In experiments on CuCr2Se4 (Fd-3m), the saturation moment per atom is 0.706 μB (normal spinel). Within DFT (r2SCAN), spinel CuCr2Se4 is found to have a net magnetic moment μ of 0.8 μ_B/atom.
ZnTiN2 [P-4m2] was studied in DFT (r2SCAN), where its net magnetic moment μ equals 0.0 μ_B/atom.
Within DFT (r2SCAN), Ba2Zn2F9 [Pnma] is found to have a net magnetic moment μ of 0.1 μ_B/atom.
Within rVV10, NiO [Fm-3m] (remark: not the ground state) is found to have a net magnetic moment μ of 0.9 μ_B/atom.
NaPbAt3 [Imm2] was studied in r2SCAN+rVV10, where its net magnetic moment μ equals 0.0 μ_B/atom.
Within r2SCAN+rVV10, Cs2BaTa6O3Br15 [P-31c] is found to have a net magnetic moment μ of 0.0 μ_B/atom.
LiMn(SO4)(OH) [P21/c] was studied in r2SCAN+U, where its net magnetic moment μ equals 0.0 μ_B/atom.
Within DFT (r2SCAN), La2Rh2Au [Cmmm] is found to have a net magnetic moment μ of 0.0 μ_B/atom.
Li3MnSb4O12 [P1] was studied in r2SCAN+U, where its net magnetic moment μ equals 0.0 μ_B/atom.
KEu2Si4O10F [P21/c] was studied in DFT (r2SCAN), where its net magnetic moment μ equals 0.8 μ_B/atom.
Within DFT (PBEsol), TbMnSb2 [P4/nmm] is found to have a net magnetic moment μ of 1.4 μ_B/atom.
PrPd2In [Fm-3m] (using the PrAg2In cell parameters) was studied in PBEsol+SOC, where its net magnetic moment μ equals 0.5 μ_B/atom.
ZrCo4Ni [F-43m] was studied in DFT (r2SCAN), where its net magnetic moment μ equals 1.1 μ_B/atom.
Within N12, RuMnTe4 [P2/m] is found to have a net magnetic moment μ of 0.5 μ_B/atom.
Within DFT (PBEsol), Fe5PtCoNi3 [P4mm] is found to have a net magnetic moment μ of 1.7 μ_B/atom.
Within r2SCAN+rVV10, Cd3Zn7Cl16 [P21/m] is found to have a net magnetic moment μ of 0.0 μ_B/atom.